r2SCAN+rVV10 predicts that triclinic Gd2NBr3 (P-1, #2) (at 300 kelvin) has an intragrain lattice thermal conductivity along a for a grain size of 100 nm of 0.63 W m⁻¹ K⁻¹, a lattice thermal conductivity along the b axis within a single 100 nm grain of 0.69 W m⁻¹ K⁻¹ and a lattice thermal conductivity along the c axis within a single 100 nm grain of 0.93 W m⁻¹ K⁻¹.